DFT results

CaYCuTeSe2 (No. 63) was studied in r²SCAN+rVV10, where its electron occupation of the 4d subshell per yttrium atom equals 1.9, its electron occupation of the 3d subshell per copper atom equals 9.8, its Cu 3d-band center vs. VBM (occupied states) equals -2.39 eV, its electron occupation of the 5s subshell per tellurium atom equals 1.8, its Te 5s-band center vs. VBM (occupied states) equals -11.33 eV and its electron occupation of the 5p subshell per tellurium atom equals 4.9. Within r2SCAN, Ca5Rh2Ag2 (No. 64) is found to have an electron occupation of the 4d subshell per rhodium atom of 9.0, an occupied Rh 4d band center relative to the Fermi level of -1.70 eV, an electron occupation of the 4d subshell per silver atom of 9.9 and an occupied Ag 4d band center relative to the Fermi level of -5.05 eV. La2MgGa7 (P-4m2) was studied in r2SCAN, where its electron occupation of the 5d subshell per lanthanum atom equals 2.1, its occupied La 5d band center relative to the Fermi level equals -2.67 eV, its electron occupation of the 4f subshell per lanthanum atom equals 0.2, its occupied La 4f band center relative to the Fermi level equals -1.52 eV, its electron occupation of the 4s subshell per gallium atom equals 1.0 and its occupied Ga 4s band center relative to the Fermi level equals -7.05 eV. Within r²SCAN+U, CuAt2O6 (No. 4) is found to have an electron occupation of the 3d subshell per copper atom of 9.1, a Cu 3d-band center vs. VBM (occupied states) of -3.12 eV, an electron occupation of the 6p subshell per astatine atom of 2.0, an At 6p-band center vs. VBM (occupied states) of -5.22 eV, an electron occupation of the 2p subshell per oxygen atom of 4.9 and an O 2p-band center vs. VBM (occupied states) of -2.55 eV.